1. V4GaSnC2 (P-6m2), on the lattice of V4GaGeC2: DFT (PBEsol) calculated band gap 0.00 eV